Simulation summary

AmIBr in Pnma
functional: r2SCAN+rVV10
energy above hull: 0.0 meV/atom
cohesive energy: 3.75 eV/atom
density: 7.92 g/cm³
formation energy with spin-orbit coupling: -1.802 eV/atom

Ac2ZnTiO6 in P4mm
functional: r2SCAN
energy above hull: 21 meV/atom
cohesive energy: 6.25 eV/atom
density: 8.62 g/cm³
formation energy with spin-orbit coupling: -3.224 eV/atom

ScPaGeO6 in P-31c
functional: r2SCAN
energy above hull: 75 meV/atom
cohesive energy: 6.61 eV/atom
density: 6.82 g/cm³
formation energy with spin-orbit coupling: -3.143 eV/atom

CaYCuTe3 in Cmcm
functional: r2SCAN+rVV10
energy above hull: 16 meV/atom
cohesive energy: 4.38 eV/atom
density: 5.67 g/cm³
formation energy with spin-orbit coupling: -1.335 eV/atom

CaZnSiO4 in Cmcm
functional: r2SCAN
energy above hull: 54 meV/atom
cohesive energy: 5.55 eV/atom
density: 3.90 g/cm³

Tb2Cu(SO4)2(OH)4 in P21/c
functional: r2SCAN+U
remark: 4f levels left out
energy above hull: 0.0 meV/atom
density: 4.80 g/cm³
net moment without 4f moments: 0.00 μB per formula unit

NaLaTi2O6 in R3
functional: r2SCAN
energy above hull: 23 meV/atom
cohesive energy: 6.46 eV/atom
density: 5.08 g/cm³

rhombohedral lacunar spinel GaMo4Se8
functional: r2SCAN
energy above hull: 13 meV/atom
cohesive energy: 4.21 eV/atom
density: 6.69 g/cm³

Cs2RbNdF6 in P21/c
functional: r2SCAN
remark: 4f levels left out
energy above hull: 24 meV/atom
density: 4.31 g/cm³

RbBiHgCl6 in P-31c
functional: r2SCAN+rVV10
energy above hull: 42 meV/atom
cohesive energy: 2.67 eV/atom
density: 4.01 g/cm³
formation energy with spin-orbit coupling: -1.283 eV/atom

CaFe2O4 in I41/amd
functional: r2SCAN+U
energy above hull: 84 meV/atom
density: 4.20 g/cm³
experiment: CaFe2O4 (Pnma): density = 4.81 g/cm³

Na2YHgF8 in P-1
functional: r2SCAN
energy above hull: 47 meV/atom
cohesive energy: 4.06 eV/atom
density: 5.06 g/cm³
formation energy with spin-orbit coupling: -2.916 eV/atom

KB3SeO7 in P21/c
functional: r2SCAN
energy above hull: 0.0 meV/atom
cohesive energy: 5.62 eV/atom
density: 2.47 g/cm³

C4H18B12 in C2/c
functional: r2SCAN+rVV10
energy above hull: 48 meV/atom
cohesive energy: 4.49 eV/atom
density: 1.14 g/cm³

CsGd(SO4)2 in R32
functional: r2SCAN
energy above hull: 12 meV/atom
cohesive energy: 5.00 eV/atom
density: 3.90 g/cm³

RbTbTe4 in P4/nbm
functional: r2SCAN+rVV10
remark: 4f levels left out
energy above hull: 0.0 meV/atom
density: 5.96 g/cm³
formation energy with spin-orbit coupling: -1.107 eV/atom

C6H18N2O6P2 in P21/c
functional: r2SCAN+rVV10
energy above hull: 126 meV/atom
cohesive energy: 4.27 eV/atom
density: 1.67 g/cm³

Ca5As3H in P63/mcm
functional: r2SCAN
energy above hull: 0.0 meV/atom
cohesive energy: 3.67 eV/atom
density: 3.45 g/cm³

Cs3La2BiTe6 in C2/m
functional: r2SCAN+rVV10
energy above hull: 8 meV/atom
cohesive energy: 3.78 eV/atom
density: 5.42 g/cm³
formation energy with spin-orbit coupling: -1.386 eV/atom

Rb3Ac3NpS8 in R-3m
functional: r2SCAN+rVV10
energy above hull: 44 meV/atom
cohesive energy: 5.00 eV/atom
density: 4.73 g/cm³
formation energy with spin-orbit coupling: -2.095 eV/atom

CuMn2(PO4)3 in P-1
functional: r2SCAN+U
energy above hull: 50 meV/atom
density: 3.66 g/cm³

CaBiGa2O6 in R3
functional: r2SCAN
energy above hull: 77 meV/atom
cohesive energy: 4.69 eV/atom
density: 6.96 g/cm³
formation energy with spin-orbit coupling: -1.939 eV/atom

SrFe2OS2 in Pmmn
functional: r2SCAN
energy above hull: 0.0 meV/atom
cohesive energy: 4.80 eV/atom
density: 4.13 g/cm³

AgHg2PdF8 in P2/m
functional: r2SCAN
energy above hull: 51 meV/atom
cohesive energy: 2.71 eV/atom
density: 6.95 g/cm³
formation energy with spin-orbit coupling: -1.461 eV/atom

Na10SrSi12 in I-43m
functional: r2SCAN
energy above hull: 61 meV/atom
cohesive energy: 3.04 eV/atom
density: 2.04 g/cm³

K2YNpSe4 in P2/m
functional: r2SCAN+rVV10
energy above hull: 3 meV/atom
cohesive energy: 4.67 eV/atom
density: 5.08 g/cm³
formation energy with spin-orbit coupling: -1.882 eV/atom

InGaBr3 in P21/c
functional: r2SCAN+rVV10
energy above hull: 0.0 meV/atom
cohesive energy: 2.85 eV/atom
density: 4.36 g/cm³

Cs2YbP2O7 in Cm
functional: r2SCAN
energy above hull: 28 meV/atom
cohesive energy: 5.17 eV/atom
density: 5.06 g/cm³
formation energy with spin-orbit coupling: -2.655 eV/atom

MnS2 in P21/m
functional: r2SCAN+rVV10
energy above hull: 0.0 meV/atom
cohesive energy: 4.00 eV/atom
density: 3.57 g/cm³
experiment: MnS2 (pyrite type (C2), Pa-3): density = 3.465 g/cm³

CoTeO3 in Pnma
functional: r2SCAN+U
energy above hull: 41 meV/atom
density: 6.41 g/cm³
formation energy with spin-orbit coupling: -1.201 eV/atom

TiVPt2 in P4/mmm
functional: r2SCAN
energy above hull: 49 meV/atom
cohesive energy: 5.97 eV/atom
density: 13.69 g/cm³
formation energy with spin-orbit coupling: -0.790 eV/atom
cohesive energy with spin-orbit coupling: 5.68 eV/atom

Na3NdPm2S6 in C2/m
functional: r2SCAN
remark: 4f levels left out
energy above hull: 0.0 meV/atom
density: 3.98 g/cm³